DFT (r2SCAN) predicts that LiZnBeAlS₄ (No. 82) has a self-trapping energy E_ST of a hole of 0.09 eV and a self-trapped hole level depth of 0.88 eV.